| Compound | Space group | Theory | Remark | Result |
|---|---|---|---|---|
| defect chalcopyrite CdGa2S4 | - | DFT (LDA) | - | unit-cell volume 298.2 Å³; number of atoms in the cell 14 |
| Hg2ZnSe2Te | I-4m2 | DFT-PBEsol | doubtful | unit-cell volume 340.2 Å³; number of formula units Z 2; volume per atom 28.35 Å³ |
| strontium tantalum niobium oxide Sr5Ta2Nb2O15 | P-3m1 | DFT (r2SCAN) | - | unit-cell volume (Z = 1) 319.9 Å³ |
| In2B2Sb3As | Cm | rev-vdW-DF2 | - | unit-cell volume 394.1 Å³; number of formula units Z 2 |
| Cu2MgGeSe4 | I-4 | DFT-PBEsol | - | unit-cell volume 356.5 Å³; number of atoms in the cell 16 |
| ZnPoF6 | R-3 | DFT (r2SCAN) | - | unit-cell volume (hexagonal axes, 24 atoms) 355.4 Å³ |
| ZrSi2C3 | P3m1 | rVV10 | - | unit-cell volume (6 atoms) 70.73 Å³ |
| AgSbSe2 | Cmc21 | r2SCAN+rVV10 | - | unit-cell volume 416.3 Å³; number of formula units Z 4 |
| sodium tin cadmium telluride Na2SnCd2Te4 | C2/m | DFT-PBEsol | - | unit-cell volume (18 atoms) 555.2 Å³ |
| yttrium scandium indium nitride Y9ScIn2N12 | C2/m | PET-OMAD-S (machine-learned potential) | - | unit-cell volume 658.3 Å³; number of atoms in the cell 48 |
| lithium tin selenide LiSnSe2 | P-1 | DFT (r2SCAN) | - | unit-cell volume 672.5 Å³; number of formula units Z 6 |
| RbTi2(PO4)3 | R-3c | B3LYP | - | unit-cell volume (hexagonal axes) 1445 Å³; number of formula units Z 6; volume per atom 13.38 Å³ |
| V(SO4)2 | C2/m | r2SCAN+U+rVV10 | - | unit-cell volume (22 atoms) 273.5 Å³ |
| scandium gallium nitride Sc4GaN5 | C2/m | DFT-PBE | - | unit-cell volume 224.6 Å³; number of formula units Z 2 |
| titanium cobalt zinc germanide TiCo2ZnGe2 | P-3m1 | MACE-MPA-0 (machine-learned potential) | - | unit-cell volume (Z = 1) 80.58 Å³ |
| Si5Ge | P3m1 | GFN1-xTB (tight binding) | - | unit-cell volume (6 atoms) 133.9 Å³; volume per atom 22.32 Å³ |